Computed values

formula, space group, system, method, result
CrB-type niobium monoboride, "Cmcm, #63", +2% equibiaxial strain in (010), rev-vdW-DF2, electronic density of states near the Fermi level (within about 0.2 eV) 0.241 states/eV per atom; Fermi-surface average of vF 5.535 10⁵ m/s
MgZnBi, "C2/m, #12", "2D sheet, 3-layer", rVV10, electronic density of states near the Fermi level (within about 0.2 eV) 0.271 states/eV per atom
AlB4P5, R3m, -, WC, electronic density of states near the Fermi level (within about 0.2 eV) 0.091 states/eV per atom
Y₂ZrN₃, "P3̄m1, #164", pressurized to 8 GPa, MS-B86bl, electronic density of states near the Fermi level (within about 0.2 eV) 0.178 states/eV per atom
TaTi₃P₄, "C2, #5", -, SCAN, electronic density of states near the Fermi level (within about 0.2 eV) 0.874 states/eV per atom
VFe₂B₄, "Immm, #71", -, DFT-PBEsol, electronic density of states near the Fermi level (within about 0.2 eV) 0.580 states/eV per atom; spin polarization P close to the Fermi level -56.73 %; highest spin moment of any atom 1.143 μB
VNb₂, "P3̄m1, #164", -, DFT-PBEsol, electronic density of states near the Fermi level (within about 0.2 eV) 1.589 states/eV per atom; isotropically averaged Drude plasma energy 6.754 eV; Drude ħω_p (ab-plane component) 6.626 eV; c-axis Drude plasma frequency 7.003 eV; mean ρ0 × λ over crystal directions 4.829 10⁻¹⁶ Ω m²; ρλ figure of merit for basal-plane transport 4.902 10⁻¹⁶ Ω m²
Zr₆CSb, "R3̄, #148", -, optB88-vdW, electronic density of states near the Fermi level (within about 0.2 eV) 0.732 states/eV per atom